{"formula": "TaNiIr2", "sg": "Cmcm", "xc": "r2SCAN", "formation energy per atom [eV/atom]": -0.6}
{"formula": "monoclinic ordered Ga0.5Al0.5Sb0.5As0.5", "sg": "Cm, #8", "case": "superlattice with a 2 + 2 repeat", "xc": "PBE", "remark": "doubtful: it includes the strain energy of another functional's geometry", "formation energy per atom [eV/atom]": -0.3}